First-principles data

r2SCAN predicts that orthorhombic In1 Sn2 V9 (space group Cmcm, orthorhombic) has a volume of the conventional unit cell (48 atoms) of 744.5 Å³.

r2SCAN+rVV10 gives PdSeO3 (space group P21/m) a volume of the conventional unit cell of 150.1 Å³, a number of atoms in the cell of 10 and a volume per atom of 15.01 Å³.

PBE predicts that orthorhombic Al1 As2 Ga3 P2 (space group Cmm2, orthorhombic) has a volume of the conventional unit cell of 360.1 Å³ and a number of formula units Z of 2.

r2SCAN gives orthorhombic Si1 Ti1 (space group Cmmm, orthorhombic) a volume of the conventional unit cell (4 atoms) of 57.49 Å³ and a volume per atom of 14.37 Å³.

r2SCAN gives alpha-LiNH2 a volume of the conventional unit cell (Z = 8) of 250.6 Å³.

r2SCAN+rVV10 predicts that orthorhombic Na2 S2 Sn1 (space group Pnma, orthorhombic) has a volume of the conventional unit cell of 478.2 Å³, a number of atoms in the cell of 20 and a volume per atom of 23.91 Å³.

PBEsol predicts that NaAgSc2Te4 (space group P4/mmm) has a volume of the conventional unit cell (Z = 1) of 204.6 Å³ and a volume per atom of 25.57 Å³.

LDA+U gives PuOF (space group P4/nmm) a volume of the conventional unit cell of 86.81 Å³ and a number of atoms in the cell of 6.

PBEsol gives rhombohedral Ir2 Pd3 (space group R-3m, rhombohedral) a volume of the conventional unit cell (hexagonal axes) of 214.7 Å³ and a number of atoms in the cell of 15.

MACE-MPA-0 (machine-learned potential) predicts that orthorhombic Lu1 N2 O1 Ta1 (space group Fmmm, orthorhombic) has a volume of the conventional unit cell of 490.1 Å³ and a number of formula units Z of 8.

r2SCAN predicts that trigonal Ca3 S1 Se2 (space group P-3m1, trigonal) has a volume of the conventional unit cell (6 atoms) of 151.2 Å³.

r2SCAN predicts that trigonal B6 Hf2 Li1 Mg1 (space group P-3m1, trigonal) has a volume of the conventional unit cell of 218.2 Å³ and a number of formula units Z of 2.